Crystal & Symmetry & Theory & Result \\
\hline
Sc$_2$BaGe$_3$O$_{10}$ & P2$_1$/m, No. 11 & r2SCAN & magnitude of e²qQ/h at the Sc site 17.6 MHz; Sc NQR frequency ν$_{NQR}$ (highest line) 3.39 MHz \\
Ni$_2$MnO$_5$B & Pbam, No. 55 & r2SCAN+U & magnitude of e²qQ/h at the B site 2.70 MHz; B NQR frequency ν$_{NQR}$ (highest line) 1.35 MHz \\
Zn$_6$Sc$_2$La & P6/mmm, No. 191 & r2SCAN & magnitude of e²qQ/h at the Sc site 11.7 MHz; Sc NQR frequency ν$_{NQR}$ (highest line) 2.51 MHz; electric field gradient V$_{zz}$ at Zn 6.70 ×10²¹ V/m²; zinc electric field gradient (EFG) asymmetry parameter 0.07; magnitude of e²qQ/h at the Zn site 19.8 MHz; Zn NQR frequency ν$_{NQR}$ (highest line) 5.92 MHz \\
Al$_{15}$Mg$_2$Ba$_2$ & R$\bar{3}$m, No. 166 & r2SCAN & magnitude of e²qQ/h at the Mg site 1.05 MHz; Mg NQR frequency ν$_{NQR}$ (highest line) 0.314 MHz \\
Cu$_4$LaSr & Pmmm, No. 47 & r2SCAN & magnitude of e²qQ/h at the La site 22.4 MHz; La NQR frequency ν$_{NQR}$ (highest line) 4.81 MHz \\
RhCuKF$_6$ & Imma, No. 74 & r2SCAN+U & magnitude of e²qQ/h at the Cu site 147 MHz; Cu NQR frequency ν$_{NQR}$ (highest line) 73.4 MHz; electric field gradient V$_{zz}$ at Rh 4.80 ×10²¹ V/m²; rhodium electric field gradient (EFG) asymmetry parameter 0.34 \\
SrPdIn2Si & I4mm & r2SCAN & magnitude of e²qQ/h at the Pd site 89.6 MHz; Pd NQR frequency ν$_{NQR}$ (highest line) 26.9 MHz; electric field gradient V$_{zz}$ at In 8.17 ×10²¹ V/m²; indium electric field gradient (EFG) asymmetry parameter 0.70; magnitude of e²qQ/h at the In site 153 MHz; In NQR frequency ν$_{NQR}$ (highest line) 24.4 MHz \\
Hf$_2$N$_2$S & Immm, No. 71 & r2SCAN & magnitude of e²qQ/h at the N site 0.340 MHz; N NQR frequency ν$_{NQR}$ (highest line) 0.318 MHz; electric field gradient V$_{zz}$ at S -3.83 ×10²¹ V/m²; sulfur electric field gradient (EFG) asymmetry parameter 0.67; magnitude of e²qQ/h at the S site 6.43 MHz; S NQR frequency ν$_{NQR}$ (highest line) 3.45 MHz \\
AmOI & P4/nmm, No. 129 & r2SCAN+rVV10 & magnitude of e²qQ/h at the I site 79.9 MHz; I NQR frequency ν$_{NQR}$ (highest line) 24.0 MHz \\
MgCu$_3$K$_4$F$_{12}$ & Cmmm, No. 65 & r2SCAN+U & magnitude of e²qQ/h at the Mg site 3.71 MHz; Mg NQR frequency ν$_{NQR}$ (highest line) 1.05 MHz \\
TiInCu$_3$S$_4$ & P2$_1$/m, No. 11 & r2SCAN & magnitude of e²qQ/h at the Ti site 12.7 MHz; Ti NQR frequency ν$_{NQR}$ (highest line) 2.72 MHz \\
Ir$_5$Ru$_2$Co$_2$ & P$\bar{1}$, No. 2 & r2SCAN & magnitude of e²qQ/h at the Ru site 19.9 MHz; Ru NQR frequency ν$_{NQR}$ (highest line) 5.97 MHz \\
Al$_4$Ga$_3$PdCa$_2$ & P$\bar{4}$m2, No. 115 & r2SCAN & magnitude of e²qQ/h at the Pd site 71.6 MHz; Pd NQR frequency ν$_{NQR}$ (highest line) 21.5 MHz \\
MoNpBaO$_6$ & C2, No. 5 & r2SCAN+U & magnitude of e²qQ/h at the Mo site 4.86 MHz; Mo NQR frequency ν$_{NQR}$ (highest line) 1.46 MHz \\
AlInP$_2$S$_8$ & P222, No. 16 & r2SCAN+rVV10 & magnitude of e²qQ/h at the Al site 4.43 MHz; Al NQR frequency ν$_{NQR}$ (highest line) 1.22 MHz \\
Sr2NiPt4Si3 & P-4m2 & r2SCAN & magnitude of e²qQ/h at the Ni site 12.6 MHz; Ni NQR frequency ν$_{NQR}$ (highest line) 6.61 MHz \\
Zr$_3$BBi & Cmcm, No. 63 & r2SCAN & magnitude of e²qQ/h at the Bi site 126 MHz; Bi NQR frequency ν$_{NQR}$ (highest line) 20.7 MHz \\
SrCa2MgAg4 & R-3m & r2SCAN & magnitude of e²qQ/h at the Ca site 2.12 MHz; Ca NQR frequency ν$_{NQR}$ (highest line) 0.455 MHz; electric field gradient V$_{zz}$ at Mg -0.20 ×10²¹ V/m²; magnesium electric field gradient (EFG) asymmetry parameter 0.00; magnitude of e²qQ/h at the Mg site 0.971 MHz; Mg NQR frequency ν$_{NQR}$ (highest line) 0.291 MHz \\
Hf2TiNiRh2Al3 & Amm2 & r2SCAN & magnitude of e²qQ/h at the Ti site 14.3 MHz; Ti NQR frequency ν$_{NQR}$ (highest line) 3.05 MHz; electric field gradient V$_{zz}$ at Ni 3.98 ×10²¹ V/m²; nickel electric field gradient (EFG) asymmetry parameter 0.06; magnitude of e²qQ/h at the Ni site 15.6 MHz; Ni NQR frequency ν$_{NQR}$ (highest line) 7.80 MHz \\
GaTi$_5$Ge$_3$ & P6$_3$/mcm, No. 193 & r2SCAN & magnitude of e²qQ/h at the Ga site 9.79 MHz; Ga NQR frequency ν$_{NQR}$ (highest line) 4.90 MHz \\